First-principles data

Compound	Space group	Method	ε′(633 nm)	Imaginary permittivity ε″ at 633 nm
Y2GaSe	R-3m	r²SCAN	-2.0	11
InZn₂Au₂AgY₃	Amm2	r²SCAN	-5.0	21
Fe2PtCu	Cmmm	r²SCAN	-5.9	22
BaAuGa3	Cmcm	r²SCAN	-5.4	17
BaAuAl2	R3m	r²SCAN	-0.43	8.7
GaNi₄Sc	Cmmm	r²SCAN	-7.3	20
L12 InMg₃	-	r²SCAN	-28	16
YScAu	P-62m	r²SCAN	-3.3	14